Within r²SCAN with independent particles and HSE06's gap, Sr7Ge2Te2S7 (Pmn21) is found to have a maximum theoretical power conversion efficiency (PCE) of a solar absorber layer 50 nm thick of 21.9 %.